Formula & Space group & Method & Remark & Result \\
\hline
SnGe5Si10 & P1 & PET-OMAD-S (machine-learned potential) & - & volume of the conventional unit cell 344.5 Å³; number of formula units Z 1 \\
Cs3RbOBr2 & Immm & PBEsol & - & volume of the conventional unit cell (Z = 2) 558.8 Å³ \\
hafnium tantalum carbide (Hf6TaC7) & C2/m & PET-OMat-S (machine-learned potential) & - & volume of the conventional unit cell 344.8 Å³; number of formula units Z 2 \\
hcp Zn & P63/mmc & PBEsol & - & volume of the conventional unit cell (2 atoms) 28.04 Å³; volume per atom 14.02 Å³ \\
Ba-Sc-Sn compound BaScSn & P4/nmm & HISS & - & volume of the conventional unit cell (Z = 2) 204.8 Å³ \\
GeSn5C2 & P3m1 & LDA & - & volume of the conventional unit cell (8 atoms) 171.4 Å³ \\
SrFeN2 & Cmce & optPBE-vdW & - & volume of the conventional unit cell (32 atoms) 454.7 Å³ \\
molybdenum hafnium sulfide (MoHfS4) & Cmmm & PBE & - & volume of the conventional unit cell (12 atoms) 250.8 Å³; volume per atom 20.90 Å³ \\
Ta3Si & P42/n & MACE-MPA-0 (machine-learned potential) & - & volume of the conventional unit cell (32 atoms) 540.0 Å³; volume per atom 16.88 Å³ \\
lead nickel sulfide (PbNi3S4) & Pmmm & PBEsol & - & volume of the conventional unit cell 147.4 Å³; number of atoms in the cell 8 \\
Ti10Mo7Al47 & Pmmm & r2SCAN & - & volume of the conventional unit cell 977.3 Å³; number of formula units Z 1; volume per atom 15.27 Å³ \\
β-silicon carbide & - & PET-OMAD-S+D3(BJ) (machine-learned potential) & - & volume of the conventional unit cell (8 atoms) 81.30 Å³ \\
Mg4RhPd & P4/mmm & r2SCAN & - & volume of the conventional unit cell (Z = 1) 104.0 Å³; volume per atom 17.33 Å³ \\
In-Ni-Ga compound InNi4Ga3 & R-3m & r2SCAN & - & volume of the conventional unit cell (hexagonal axes) 308.5 Å³; number of formula units Z 3 \\
silica & C2/c & rigid-ion Morse (force field) & doubtful: it relaxed to a cell whose proportions differ from the given one's by over 8% & volume of the conventional unit cell (Z = 8) 318.5 Å³ \\
zinc blende chromium nitride & - & r2SCAN & - & volume of the conventional unit cell (Z = 4) 84.64 Å³ \\